Formula & Space group & System & Theory & Remark & Result \\
\hline
NiZnP2 & P-3m1 & (01-11) surface, no spin & DFT (r2SCAN) & perhaps lowered by a distortion & surface energy σ 0.58 J m⁻² \\
Ba$_5$TeSe$_4$ & Immm, #71 & (010) face, Ba$_5$TeSe$_4$-terminated, with Ba$_5$TeSe$_4$ beneath & r2SCAN+rVV10 & - & occupied surface-state level above the bulk VBM 0.23 eV; direction-averaged surface stress (tensile positive) 0.6 N/m \\